D03 Mg₃Pr | PBE (remark: not the ground state) | cell volume V (16 atoms) 406.3 Å³
Ga4 Y5 (#12) | PBEsol | volume of the unit cell 430.1 Å³ | number of formula units Z 2
gray antimony (Sb) | PBEsol | unit cell volume (hexagonal axes) 177.3 Å³ | number of atoms in the cell 6
In4 S1 Se2 Te1 (#6) | PBEsol+D3(BJ) | unit cell volume 232.6 Å³ | number of formula units Z 1
Cr3OsO8 (Pmmm) | r2SCAN | unit cell volume (Z = 1) 118.6 Å³
Ba1 Sr2 Te3 (#15) | HSE06 | unit-cell volume 950.1 Å³ | number of formula units Z 4
Br3 I1 O4 Y4 (#8) | HSE06+D3(BJ) | volume of the unit cell 499.6 Å³ | number of formula units Z 2
Cm₂WN₄ (#70) | r2SCAN | volume of the unit cell (56 atoms) 879.8 Å³
Ge4Si3 (R3m) | r2SCAN | volume of the conventional unit cell (hexagonal axes, 42 atoms) 905.3 Å³ | volume per atom 21.55 Å³
MnP-type NiSi (#62) | PBE | volume of the unit cell 97.77 Å³ | number of atoms in the cell 8
Al6 Ni5 (#71) | r2SCAN | conventional cell volume (Z = 2) 274.7 Å³
Co6 Nb1 Sn3 Zr2 (#71) | PBEsol | cell volume V 352.2 Å³ | number of atoms in the cell 24